First-principles data

Q: What does r²SCAN+rVV10 with HSE06 band edges give for Sn on Bi's site in BiInSe3 in R3m (in the growth that favours it most)?
A: The formation energy in the -1 charge state with the Fermi level at the valence band maximum is 0.76 eV.

Task: estimate the HSE result for Hf on Zn's site in zinc-blende ZnSe in F-43m (remark: further charges may be stable).
Answer: emission FWHM at 300 K for hole capture in charge state +1 0.32 eV

Task: estimate the r²SCAN result for BaCoZnGa2 in P4/mmm.
Answer: Ba-site Vzz -0.53 ×10²¹ V/m², Ba-site field-gradient asymmetry parameter 0.00, magnitude of the Ba quadrupole coupling constant 3.02 MHz, max. NQR freq. (Ba) 1.51 MHz, Co-site Vzz -1.84 ×10²¹ V/m² and Co-site field-gradient asymmetry parameter 0.00

Q: What does r²SCAN give for As6 Fe1 Rh1 in C2/m?
A: The d ln μ/d ln V of the magnetic moment μ is 2.47 and the modulus of hydrostatic compression is 115 GPa.

Q: What does r²SCAN give for ordered Ba0.5Ca2.5Zn2 in P4/mmm?
A: The CIE L* is 82, the CIELAB a* is -4, the CIE b* is 4 and the metric chroma C*ab is 5.

Task: estimate the r²SCAN result for Ca3 N6 Y1 Zr2 in C2/m.
Answer: shear modulus 101 GPa, Young's modulus 249 GPa, transverse contraction ratio 0.23, volumetric mass density 4.76 g/cc, modulus of hydrostatic compression 155 GPa and universal anisotropy index A^U 0.06

Task: estimate the r²SCAN+rVV10 result for Ba2 S2 Si1 Te2 in P2_1/m.
Answer: calculated direct gap Eg,dir with spin-orbit coupling included 1.99 eV

Q: What does r²SCAN+rVV10 give for Ac4SbBr5 in C2/m?
A: The Sb-site Vzz is -5.77 ×10²¹ V/m², the Sb-site field-gradient asymmetry parameter is 0.86, the magnitude of the Sb quadrupole coupling constant is 75.8 MHz and the max. NQR freq. (Sb) is 20.5 MHz.

Task: estimate the r²SCAN result for Al1 Sn1 Zr2 in P2_1/m.
Answer: C46 27.8 GPa

Q: What does r²SCAN+U+rVV10 give for Ag1 Cl6 K3 Mn1 in R-3c?
A: The separation of the two highest valence bands in the VBM spin channel is 0.00 eV.

Q: What does r²SCAN+rVV10 shifted to the HSE06 gap give for C10H18N2S2 in C2/c?
A: The calculated absorption threshold measured from the band-gap energy is 0.10 eV, the photon energy hν at the 10 per micron onset of direct absorption is 3.72 eV, the absorption coefficient at 589 nm from direct transitions is 0.00 per μm and the ideal PCE at 0.5 μm absorber thickness (direct transitions only) is 7.2 %.

Task: estimate the r²SCAN result for Ni1 Sb4 Sn1 Zr10 in I422.
Answer: magnetization M 0.0 μ_B/atom